First-principles data

With DFT-PBEsol, we obtain for half-Heusler CoSbTi a cell volume of 196.9 Å³, a number of formula units Z of 4 and a volume per atom of 16.41 Å³.

Calculations on CaPo (Fm-3m, no. 225) with PET-MAD-S 1.6 (machine-learned potential) yield a cell volume of 276.5 Å³ and a number of atoms in the cell of 8.

With DFT-PBEsol, we obtain for KNaHgTe2 (I-4m2) a cell volume (Z = 2) of 322.6 Å³.

Calculations on BaGaHPb (P3m1, no. 156) with DFT (r2SCAN) yield a cell volume of 101.0 Å³, a number of formula units Z of 1 and a volume per atom of 25.24 Å³.